Simulation summary

orthorhombic Hf1 Sc4 Y1 (Amm2); r2SCAN; absolute local spin moment on Y including SOC: 0.24 μ_B; net spin moment with SOC: 1.66 μB per formula unit
La2MnIr4Si3 (P-4m2); r2SCAN; absolute local spin moment on Mn including SOC: 3.50 μ_B
rhombohedral Br1 H1 Te1 U1 (R3m); r2SCAN+rVV10; absolute local spin moment on U including SOC: 1.65 μ_B; absolute local spin moment on Te including SOC: 0.16 μ_B; net spin moment with SOC: 1.91 μB per formula unit
orthorhombic Ni6 V1 W1 (Pmm2); r2SCAN; absolute local spin moment on V including SOC: 0.29 μ_B
Rb2WF6 (P-3m1); r2SCAN+U; absolute local spin moment on W including SOC: 0.91 μ_B; net spin moment with SOC: 1.93 μB per formula unit